Computed values

α-BiB3O6 in C2; r2SCAN meta-GGA (remark: signs depend on the cell's orientation); piezoelectric stress coefficient (e14): -0.13 C/m²; piezoelectric stress coefficient (e16): -0.72 C/m²; piezoelectric stress coefficient (e21): -0.84 C/m²; piezoelectric stress coefficient (e22): -0.75 C/m²; piezoelectric stress coefficient (e23): -0.51 C/m²; piezoelectric stress coefficient (e25): 0.14 C/m²